Computed values

LuSrIO6 (space group P-31c) by DFT (r2SCAN) → field gradient Vzz (O) 14.0 ×10²¹ V/m², field gradient's asymmetry (O) 0.10, quadrupole coupling size (O) 8.64 MHz, highest NQR line (O) 2.59 MHz